Ti6Co16SiAs6 (Fm-3m)
functional: PBE
unit cell volume: 1422 Å³
number of atoms in the cell: 116

Ta2ZrN3 (P-6m2)
functional: PET-OMat-S (machine-learned potential)
unit cell volume: 137.6 Å³
number of formula units Z: 2

CrReO6 (P4mm)
functional: PET-OMAD-S (machine-learned potential)
unit cell volume: 101.2 Å³
number of formula units Z: 1

Nb2GeAs3 (P-4m2)
functional: SG4
unit cell volume (6 atoms): 101.1 Å³

Nb2GaSn3 (Fdd2)
functional: r²SCAN
unit cell volume (48 atoms): 1046 Å³
volume per atom: 21.79 Å³

LiPdBe2 (Fm-3m)
functional: r²SCAN
unit cell volume (16 atoms): 170.4 Å³

FeGa3 (P42/mnm)
functional: MACE-MPA-0 (machine-learned potential)
unit cell volume: 253.4 Å³
number of formula units Z: 4

RhPt2Pd2Au3 (P2/m)
functional: PBE
unit cell volume (8 atoms): 129.2 Å³

Cr2Au5Si (Pbam)
functional: PET-OMat-S (machine-learned potential)
remark: not the ground state
unit cell volume (Z = 2): 271.3 Å³

CdZn4Se3Te2 (R3m)
functional: Stillinger-Weber (force field)
unit cell volume (hexagonal axes): 775.0 Å³
number of formula units Z: 3
volume per atom: 25.83 Å³

TlIn4IBr4 (Imm2)
functional: r²SCAN
unit cell volume: 755.4 Å³
number of atoms in the cell: 20

In2Al7 (P-31m)
functional: SevenNet-0 (machine-learned potential)
unit cell volume: 171.3 Å³
number of formula units Z: 1
volume per atom: 19.04 Å³

Ga4TeSe3 (Cm)
functional: r²SCAN
unit cell volume: 876.8 Å³
number of atoms in the cell: 32

ordered Zr0.25Hf0.5Ti0.25O2 (C222)
functional: PBE
unit cell volume: 327.5 Å³
number of atoms in the cell: 24

YInO3 (P63/mmc)
functional: MACE-MPA-0 (machine-learned potential)
unit cell volume: 146.3 Å³
number of formula units Z: 2
volume per atom: 14.63 Å³

Pt6SiGe2 (P-6)
functional: PBE
unit cell volume: 140.1 Å³
number of atoms in the cell: 9

PdGe (palladium monogermanide) (P4/nmm)
functional: BLYP
unit cell volume: 70.11 Å³
number of atoms in the cell: 4

RuRhPt2 (P4/mmm)
functional: r²SCAN
unit cell volume: 57.88 Å³
number of atoms in the cell: 4

Ba3ZnO4 (Cmmm)
functional: MACE-MPA-0 (machine-learned potential)
unit cell volume: 321.5 Å³
number of formula units Z: 2

double perovskite Ba2MnWO6 (Fm-3m)
functional: r2SCANh
unit cell volume (40 atoms): 549.6 Å³

Y2ScIrAl3Sn2 (Amm2)
functional: SevenNet-0 (machine-learned potential)
unit cell volume (Z = 2): 386.5 Å³

Hf5MnRu4 (P4/mmm)
functional: r²SCAN
unit cell volume: 165.3 Å³
number of formula units Z: 1
volume per atom: 16.53 Å³

ScTaO4 (I41/a)
functional: PBE
unit cell volume: 268.3 Å³
number of formula units Z: 4
volume per atom: 11.18 Å³

ordered Cs0.5K0.5Cr2As2 (C2/m)
functional: PBE
unit cell volume: 420.0 Å³
number of atoms in the cell: 20
volume per atom: 21.00 Å³

Cu2CoAl (P-3m1)
functional: r²SCAN
unit cell volume (4 atoms): 48.80 Å³

K2LuInO4 (P2/m)
functional: vdW-DF-cx
unit cell volume (8 atoms): 118.9 Å³

Au3Zn (P63/mmc)
functional: AM05
unit cell volume (Z = 2): 129.1 Å³
volume per atom: 16.14 Å³

NaSbF6 (sodium antimony hexafluoride) (Fm-3m)
functional: r²SCAN
unit cell volume (32 atoms): 575.0 Å³

ordered CdS0.75Se0.25 (Pmm2)
functional: Stillinger-Weber (force field)
unit cell volume (8 atoms): 204.2 Å³

Zr4Co7Ge6 (Im-3m)
functional: PBEsol
unit cell volume (34 atoms): 471.0 Å³

Zn2SnO4 (I-42m)
functional: PBEsol
unit cell volume: 199.0 Å³
number of formula units Z: 2

MgLaZn2In (F222)
functional: r²SCAN
unit cell volume (20 atoms): 449.8 Å³